First-principles data

At the HSE06 hybrid DFT level, interstitial O in amorphous WO3 (remark: this method failed its lab check; a learned potential made the glass) shows a standard deviation of the (+1/0) trap level above EV among sites of 0.34 eV, a standard deviation of the (-1/-2) trap level above EV among sites of 0.35 eV, a standard deviation of the (+1/-1) trap level above EV among sites of 0.24 eV, a standard deviation of the (0/-2) trap level above EV among sites of 0.30 eV and a standard deviation of the (+1/-2) trap level above EV among sites of 0.24 eV.